{"compound": "copper gallium rhodium oxide (CuGaRhO4)", "space_group": "No. 91", "method": "r²SCAN+U", "energy above hull (E_hull) [meV per atom]": 25, "density ρ [g/cm^3]": 6.75}
{"compound": "La8PtSe4S3", "space_group": "No. 166", "method": "r²SCAN+rVV10", "imaginary part of the dielectric constant due to interband transitions at 0.5 eV": 50, "imaginary part of the dielectric constant due to interband transitions at 0.75 eV": 36, "imaginary part of the dielectric constant due to interband transitions at 1 eV": 33, "imaginary part of the dielectric constant due to interband transitions at 1.25 eV": 13, "imaginary part of the dielectric constant due to interband transitions at 1.5 eV": 7.4, "imaginary part of the dielectric constant due to interband transitions at 2 eV": 3.5}